| formula | symmetry | system | method | remark | result |
|---|---|---|---|---|---|
| LaYFe2Si2 | P4mm | - | r²SCAN | - | principal EFG component V_zz at the Fe site -1.45 ×10²¹ V/m²; Fe quadrupolar asymmetry parameter η_Q 0.48 |
| Cmce Ba5Sb4(100) on Fm-3m BaS(100), fit 2 | - | - | r2SCAN+rVV10 with HSE06 band edges | - | barrier height for holes going from Ba5Sb4 to BaS 1.85 eV; barrier height for electrons going from BaS to Ba5Sb4 -0.501 eV |
| barium copper titanium sulfide (BaCuTiS3) | Cmcm, orthorhombic | - | r²SCAN | - | E_above_hull 44 meV/atom; E_coh 4.84 eV per atom; crystallographic density D_x 4.65 g/cm^3 |
| Bi3AsS6 | Cmc21, orthorhombic | (130) facet, terminated by 2 S, with Bi beneath | r2SCAN+rVV10 | - | specific surface energy 0.29 J m-2 |
| TiHf2NbO8 | C222 | - | MACE-MPA-0 (machine-learned potential) | without LO-TO splitting | highest optical phonon frequency at Γ 691 cm-1 |
| Pd7Pt2In3 intermetallic | Fmmm, orthorhombic | - | r²SCAN | - | unscreened free-electron (Drude) plasma energy 5.02 eV; lowest unscreened intraband plasma energy over electric-field directions 4.62 eV; −ε′/ε″ (633 nm) 0.29; percentage of solar radiation absorbed by an opaque slab 37 %; luminous transmittance T_lum for a 10 nm thin film 23 %; spectral extent of optical hyperbolicity 0.00 eV |
| iridium silicide (Ir4Si9) | I4/m, tetragonal | - | r²SCAN | - | G-modulus 33 GPa; Young's modulus (Y) 94 GPa |
| Cd2OS | I-42d | at 300 K | r²SCAN | - | intragrain lattice thermal conductivity along a for a grain size of 100 nm 3.4 W m⁻¹ K⁻¹; single-grain lattice thermal conductivity κ_l (b axis, 100 nm grain) 3.4 W m⁻¹ K⁻¹; phonon thermal conductivity in the c direction inside one 100 nm grain 3.2 W m⁻¹ K⁻¹ |
| LaHfZn2 | P4/mmm | - | r²SCAN | - | magnitude of the Hf quadrupole coupling constant 1547 MHz; highest NQR transition frequency for Hf 331 MHz; principal EFG component V_zz at the Zn site -0.14 ×10²¹ V/m²; Zn quadrupolar asymmetry parameter η_Q 0.00; magnitude of the Zn quadrupole coupling constant 0.402 MHz; highest NQR transition frequency for Zn 0.121 MHz |
| EuCuTeF | P4/nmm | - | r²SCAN | - | maximum spin magnetic moment on a single atom 6.837 μB |
| LiCaAg2SnBi | P-4m2, tetragonal | - | r²SCAN | - | bulk modulus B 48 GPa |
| tantalum vanadium oxide (TaVO5) | P-1, triclinic | - | HSE06 | doubtful: it includes the strain energy of another functional's geometry | energy relative to the composition-weighted average of Ta2O5 and V2O5 in their C2/c forms 22.79 meV/atom |